Simulation summary

formula, space group, functional, result
monoclinic Zr₂CuAuIn₂, Pm, r²SCAN, conventional cell volume 510.5 Å³; number of atoms in the cell 24
tetragonal PtPdIn₄, P4/mmm, r²SCAN, unit cell volume (Z = 1) 131.6 Å³
monoclinic Rb₂TlInCl₄, P2/m, r²SCAN+rVV10, unit cell volume 268.3 Å³; number of atoms in the cell 8
Ni2AlB2, Cmmm, PBEsol, volume of the conventional unit cell (Z = 2) 90.89 Å³
rhombohedral MgCd₃Te₃Se, R3m, PBEsol, cell volume (hexagonal axes) 776.0 Å³; number of formula units Z 3
tetragonal Ir₂PdPt₂, I4/mmm, r²SCAN, unit cell volume 147.7 Å³; number of atoms in the cell 10
rhombohedral Mg₂Pd₃In, R-3m, HSE06, volume of the conventional unit cell (hexagonal axes) 329.2 Å³; number of atoms in the cell 18
cubic NbPtGa, F-43m, SCAN, unit cell volume 213.3 Å³; number of formula units Z 4
orthorhombic Cs₂AgAuS₂, Ama2, PBEsol, conventional cell volume (Z = 8) 1347 Å³; volume per atom 28.07 Å³
SnSiO4, I41md, SevenNet-0 (machine-learned potential), volume of the conventional unit cell 246.9 Å³; number of formula units Z 4
cubic TaRe, Pm-3m, r²SCAN, volume of the conventional unit cell 32.33 Å³; number of atoms in the cell 2; volume per atom 16.16 Å³
TiRuIrAl, F-43m, BEEF-vdW, volume of the conventional unit cell 227.5 Å³; number of formula units Z 4
monoclinic YH₂Se₂Br, P2₁/m, rev-vdW-DF2, volume of the conventional unit cell (12 atoms) 254.9 Å³; volume per atom 21.24 Å³
monoclinic Ti₈C₃N₄, C2/m, r²SCAN+rVV10, cell volume 309.0 Å³; number of atoms in the cell 30; volume per atom 10.30 Å³
orthorhombic Ni₂GaSb, Pmn2₁, PBEsol, volume of the conventional unit cell (8 atoms) 117.9 Å³
monoclinic RhSi, P2₁/c, PBE, unit cell volume 107.5 Å³; number of atoms in the cell 8
rhombohedral RbPtF₆, R-3m, r²SCAN, "cell volume (hexagonal axes, Z = 3) 383.7 Å³; volume per atom 15.99 Å³"
tetragonal MnRhAu₂, I-4m2, r²SCAN, unit-cell volume 126.4 Å³; number of formula units Z 2
tetragonal TlNbO₃, P4mm, vdW-DF-cx, unit-cell volume 68.70 Å³; number of atoms in the cell 5; volume per atom 13.74 Å³
hexagonal Gd2O3, P-3m1, PBEsol, conventional cell volume (Z = 1) 69.38 Å³; volume per atom 13.88 Å³
rhombohedral NaSbTe₂, R-3m, PBE, "conventional cell volume (hexagonal axes, Z = 3) 394.6 Å³; volume per atom 32.89 Å³"
monoclinic Pr₂Co₂Al, C2/c, r²SCAN, conventional cell volume (Z = 4) 414.2 Å³
wurtzite InN, P63mc, PET-OMat-S (machine-learned potential), cell volume (Z = 2) 64.35 Å³
orthorhombic Y₂MnRu₂, Immm, r²SCAN, unit-cell volume 200.8 Å³; number of atoms in the cell 10
orthorhombic Hg₄ZnSe₄Te, Imm2, SevenNet-l3i5 (machine-learned potential), volume of the unit cell 610.7 Å³; number of formula units Z 2; volume per atom 30.53 Å³
Cu2ZnI4, P-42m, AM05, unit cell volume 221.7 Å³; number of atoms in the cell 7
hexagonal MoSSe, P6₃mc, LDA, unit cell volume (6 atoms) 108.3 Å³
PdIn2, I4/mcm, HSE06, conventional cell volume 247.7 Å³; number of formula units Z 4
tetragonal TaAl₅, P4/nmm, rev-vdW-DF2, cell volume V (12 atoms) 193.2 Å³
hexagonal PtIr₂Cu₃, P-6m2, r²SCAN, unit-cell volume (6 atoms) 80.03 Å³; volume per atom 13.34 Å³
tetragonal Rh₂PdZn₉, P4/mmm, r²SCAN, conventional cell volume 163.2 Å³; number of atoms in the cell 12
hexagonal SnS₂, P6₃/mmc, LDA, unit cell volume 123.8 Å³; number of atoms in the cell 6; volume per atom 20.63 Å³